DFT results

Compound; Symmetry; Theory; Fröhlich effective mass for holes [m_e]; Electron Fröhlich mass [m_e]
ordered In0.75Al0.25P; No. 215; r2SCAN; 0.69; 0.14
SbSiTe3; No. 148; r2SCAN; 1.0; 0.15
spinel Mg2GeO4; -; r2SCAN; 2.6; 0.36
Cu2CdGeSe3S; Cm; r2SCAN; 0.67; 0.064
Zr3O3N2; No. 63; r2SCAN; 1.2; 1.3
LaRhO3; Pnma; r2SCAN; 2.0; 3.0